DFT results

With PET-OMat-S (machine-learned potential), we obtain for low-temperature Mn4Al11 a unit-cell volume of 210.6 Å³, a number of atoms in the cell of 15 and a volume per atom of 14.04 Å³.